DFT results

Within r2SCAN, VMnNaF6 [P42nm] (remark: other calculations of this phase find no net moment) is found to have a total magnetic moment of 7.00 μB per formula unit.

Within r²SCAN+U, Mo12Mg11O48 [P-1] is found to have a total magnetic moment of 0.00 μB/formula unit.

V2Ba3S8 [R-3m] was studied in PBE, where its total magnetic moment equals 0.00 μB per formula unit.

rutile vanadium dioxide was studied in PBEsol, where its total magnetic moment per formula unit equals 0.99 Bohr magnetons.

MgSc2TaS6 [F222] was studied in r²SCAN+rVV10, where its total magnetic moment per formula unit equals 0.00 Bohr magnetons.

Ba2YBiO6 [R-3] was studied in r2SCAN, where its total spin moment per formula unit equals 0.00 μB.

FeRhPd [P4/nmm] was studied in LDA (remark: another spin order may be lower), where its total magnetic moment per formula unit equals 2.96 μB.

EuCo4Ni5In2 [P4/mbm] was studied in PBE+U (remark: another spin order may be lower), where its magnetic moment per formula unit equals 0.7 μB.

Within r²SCAN+rVV10, Ba2Bi2O7 [Imma] is found to have a magnetic moment of 0.00 μB per formula unit.

Pt3CoO6 [Cmmm] was studied in LDA+U (remark: not the ground state), where its net moment equals 3.0 μB/formula unit.

B4O5S [P-1] was studied in r²SCAN+rVV10, where its net magnetic moment equals 0.00 μB per formula unit.

MgCaSrLi2SiN4 [P21/m] was studied in HSEsol, where its magnetic moment per formula unit equals 0.00 μB.

Mo2KO4F5 [Pnma] was studied in HSE06+D3, where its total magnetic moment equals 0.00 μB per formula unit.

Within r²SCAN+rVV10, Bi5ScNd3 [P63/mcm] (remark: 4f moments left out) is found to have a total magnetic moment of 0.00 μB/formula unit.

Within r²SCAN+U, WLa2O6 [P212121] is found to have a magnetic moment of 0.00 μB per formula unit.

Mn4AgF12 [Im-3m] was studied in PBE, where its magnetic moment equals 17.0 μB per formula unit.